Computed values

At the r2SCAN+U level, wesselsite (strontium copper tetrasilicate) shows a formation energy from the elements of -2.91 eV/atom.

According to r2SCAN+D3(BJ), trigonal Ti$_{3}$S$_{2}$Se$_{4}$ (No. 164) has a formation energy from the elements of -1.39 eV/atom.